Calculated properties

monoclinic ordered Mg₀.₁₂₅Cd₀.₂₅Zn₀.₆₂₅O (Pm, No. 6) by r2SCAN → volume of the conventional unit cell (16 atoms) 206.1 Å³, volume per atom 12.88 Å³
BaGe2S5 (Cm) by r2SCAN+rVV10 → volume of the unit cell (16 atoms) 387.0 Å³
monoclinic Ga₂AuCuTe₄ (Pc, No. 7) by HSE06 → unit cell volume 461.1 Å³, number of formula units Z 2
tetragonal Al₄Co₃Rh (P4/mmm, No. 123) by PBEsol → volume of the conventional unit cell 93.95 Å³, number of formula units Z 1, volume per atom 11.74 Å³